Within DFT (r2SCAN), omega-Zr in P6/mmm is found to have a Fermi-level DOS projected onto Zr 4d orbitals (per eV per Zr atom) of 0.76.
CoNi5 in Cmmm was studied in HSEsol, where its theoretical VBM–CBM gap equals 0.00 eV.
amorphous Sc0.6Al0.4O1.5 on 4H-SiC was studied in dielectric-dependent PBE0 (remark: a learned potential made the glass), where its theoretical band-gap energy of the gate insulator equals 6.45 eV.
Within r²SCAN+rVV10, trigonal GeIBr in P3m1 is found to have a layer exfoliation energy of 13.5 meV Å⁻², an E<sub>exf</sub> per atom of 66 meV/atom and a ΔV<sub>vac</sub> across the monolayer of 0.45 eV.